Calculated properties

r²SCAN+rVV10 predicts that a (11-20)-oriented surface of Mn3SbTe3 (P6_3/m) (outermost layer Mn (out of MnTe), subsurface Te (out of MnTe), Te (out of MnTe), Te, Mn (out of MnTe) and Mn and, on the other side, outermost layer Te (out of MnTe), subsurface Mn (out of MnTe), Mn (out of MnTe), Te, Te (out of MnTe) and Mn) has a mean E_surf of 0.48 J/m2 and an average of the principal surface stresses (mean of both faces, tension positive) of 0.3 N/m.
r²SCAN predicts that a (0 0 1)-oriented surface of manganese boride Mn5B6 (Cmmm) (outermost layer Mn2B4, subsurface Mn3B2 and, on the other side, outermost layer Mn3B2, subsurface Mn2B4) has a mean E_surf of 3.08 J/m2 and an average of the principal surface stresses (mean of both faces, tension positive) of 0.1 N/m.
r²SCAN predicts that a (0 1 1)-oriented surface of yttrium palladium germanide Y4Pd3Ge (Pmm2) (outermost layer Pd, subsurface Pd, Y, Y and Ge and, on the other side, outermost layer Y, subsurface Y, Pd and Ge) has a mean E_surf of 1.51 J/m2 and an average of the principal surface stresses (mean of both faces, tension positive) of 0.8 N/m.
r²SCAN predicts that a (0 1 0)-oriented surface of Nd2Zn5Sn intermetallic (Cmcm) (outermost layer Sn, subsurface 2 Nd and, on the other side, outermost layer Zn, subsurface 2 Zn) has a mean E_surf of 1.06 J/m2 and an average of the principal surface stresses (mean of both faces, tension positive) of 0.7 N/m.
r²SCAN predicts that a (0 0 1)-oriented surface of chromium silicide Cr3Si4 (I4/mmm) (outermost layer Si, subsurface Cr) has a mean E_surf of 2.52 J/m2 and an average of the principal surface stresses (mean of both faces, tension positive) of 1.9 N/m.
r²SCAN predicts that a (10-10)-oriented surface of CoSn-type InNi (outermost layer In, subsurface 2 Ni and, on the other side, outermost layer InNi, subsurface In) has a mean E_surf of 1.36 J/m2 and an average of the principal surface stresses (mean of both faces, tension positive) of 0.5 N/m.
r²SCAN gives a (0 0 1)-oriented surface of As2Ba2Cr3O2 (I4/mmm) (outermost layer As, subsurface 2 Cr and, on the other side, outermost layer Ba, subsurface CrO2) a mean E_surf of 1.10 J/m2 and an average of the principal surface stresses (mean of both faces, tension positive) of -0.4 N/m.
r²SCAN gives a (10-10)-oriented surface of strontium iridium phosphide SrIr2P2 (P3_221) (outermost layer P, subsurface Sr and, on the other side, outermost layer P, subsurface IrP) a mean E_surf of 1.28 J/m2 and an average of the principal surface stresses (mean of both faces, tension positive) of 1.4 N/m.
r²SCAN gives a (1 0 0)-oriented surface of Ti6AuGa intermetallic (Pm-3) (outermost layer Ti, subsurface Ti2Au and, on the other side, outermost layer Ti2Ga, subsurface Ti) a mean E_surf of 1.98 J/m2 and an average of the principal surface stresses (mean of both faces, tension positive) of 1.4 N/m.
r²SCAN predicts that a (0 1 0)-oriented surface of yttrium cobalt boride Y2CoB10 (Pbam) (outermost layer B, subsurface Co and, on the other side, outermost layer 2 B, subsurface Y) has a mean E_surf of 2.61 J/m2 and an average of the principal surface stresses (mean of both faces, tension positive) of 1.0 N/m.
r²SCAN predicts that a (0 0 1)-oriented surface of Mg2PdIn intermetallic (P4/mmm) (outermost layer Mg, subsurface Pd and, on the other side, outermost layer In, subsurface Mg) has a mean E_surf of 0.75 J/m2 and an average of the principal surface stresses (mean of both faces, tension positive) of 0.6 N/m.
r²SCAN gives a (1 0 0)-oriented surface of YIrIn5 intermetallic (P4/mmm) (outermost layer YIrIn2, subsurface 3 In and, on the other side, outermost layer 3 In, subsurface YIrIn2) a mean E_surf of 0.96 J/m2 and an average of the principal surface stresses (mean of both faces, tension positive) of 2.0 N/m.
r²SCAN gives a (10-11)-oriented surface of Y3Pd4 intermetallic (R-3) (outermost layer Y, subsurface Pd and Pd) a mean E_surf of 1.40 J/m2 and an average of the principal surface stresses (mean of both faces, tension positive) of 0.9 N/m.
r²SCAN gives the (331) surface of Sr2FeMoO6 (Fm-3m) (ending in 2 O (out of SrO3) over SrO (out of SrO3) and Mo and, on the other side, ending in 2 O (out of SrO3) over Fe, SrO (out of SrO3) and Mo) a mean E_surf of 1.16 J/m2 and an average of the principal surface stresses (mean of both faces, tension positive) of 0.0 N/m.
r²SCAN+rVV10 predicts that a (1 1 0)-oriented surface of ordered Mg0.25Cd0.25Zn0.5Se (I-42m) (outermost layer Zn2Se2, subsurface MgCdSe2 and, on the other side, outermost layer MgCdSe2, subsurface Zn2Se2) has a mean E_surf of 0.54 J/m2 and an average of the principal surface stresses (mean of both faces, tension positive) of 0.4 N/m.
r²SCAN predicts that a (1 0 0)-oriented surface of zirconium zinc nitride Zr3Zn3N (Fd-3m) (outermost layer a half layer of Zr, subsurface Zr) has a mean E_surf of 2.10 J/m2 and an average of the principal surface stresses (mean of both faces, tension positive) of 0.8 N/m.
r²SCAN predicts that a (0 1 0)-oriented surface of La8CoRuRh2 intermetallic (P2/m) (outermost layer La2Co, subsurface La2Rh and, on the other side, outermost layer La2Rh, subsurface La2Ru) has a mean E_surf of 0.94 J/m2 and an average of the principal surface stresses (mean of both faces, tension positive) of 0.9 N/m.
r²SCAN predicts that a (1 1 0)-oriented surface of molybdenum chromium silicide Mo4CrSi3 (I4/mcm) (outermost layer 2 Si, subsurface 2 Mo and, on the other side, outermost layer 2 Mo, subsurface Si) has a mean E_surf of 2.50 J/m2 and an average of the principal surface stresses (mean of both faces, tension positive) of 3.3 N/m.
r²SCAN+rVV10 gives a (1 1 0)-oriented surface of AgCuGeTe4Zn (I-4) (outermost layer Te, subsurface ZnGe and, on the other side, outermost layer AgCuTe2, subsurface Te) a mean E_surf of 0.49 J/m2 and an average of the principal surface stresses (mean of both faces, tension positive) of 0.7 N/m.
r²SCAN gives the (111) surface of NdIrSi (P213) (ending in 3 Si over Ir and, on the other side, ending in 3 Nd over 3 Ir) a mean E_surf of 1.69 J/m2 and an average of the principal surface stresses (mean of both faces, tension positive) of 0.8 N/m.
r²SCAN predicts that a (1 1 0)-oriented surface of lanthanum osmium oxide La3Os2O10 (C2/m) (outermost layer a half layer of La, subsurface O and O) has a mean E_surf of 1.13 J/m2 and an average of the principal surface stresses (mean of both faces, tension positive) of 0.3 N/m.
r²SCAN predicts that a (0 0 1)-oriented surface of strontium aluminum niobium oxide Sr4AlNbO8 (P2_1/c) (outermost layer AlO, subsurface O and, on the other side, outermost layer Sr, subsurface O) has a mean E_surf of 1.09 J/m2 and an average of the principal surface stresses (mean of both faces, tension positive) of 0.4 N/m.
r²SCAN predicts that a (1 0 0)-oriented surface of Mg4Pt3Au intermetallic (P4/mmm) (outermost layer Mg (out of 4 Mg), subsurface PtAu (out of Pt3Au) and 4 Mg and, on the other side, outermost layer 2 Pt (out of Pt3Au), subsurface 3 Mg (out of 4 Mg) and Pt3Au) has a mean E_surf of 1.65 J/m2 and an average of the principal surface stresses (mean of both faces, tension positive) of 1.4 N/m.
r²SCAN predicts that the (0001) surface of Ba3Sc2TaO9 (P-3m1) (ending in Ba over 3 O and, on the other side, ending in Sc over BaO3) has a mean E_surf of 1.57 J/m2 and an average of the principal surface stresses (mean of both faces, tension positive) of -0.1 N/m.